DFT results

| Formula | Symmetry | System | Theory | Third-order anharmonic force in classically sampled thermal configurations as a percent of the harmonic force | Four-phonon percentage of the total scattering rate of heat-carrying phonons | Wigner coherence term as a percentage of total κ_L |
|---|---|---|---|---|---|---|
| ordered Sr0.5Ca0.5P | P-62m | at 600 K | r2SCAN+rVV10 | 28 | 8 | 8 |
| BaIn2P2 | P21/m | at 300 K | r2SCAN+rVV10 | 19 | 9 | 4 |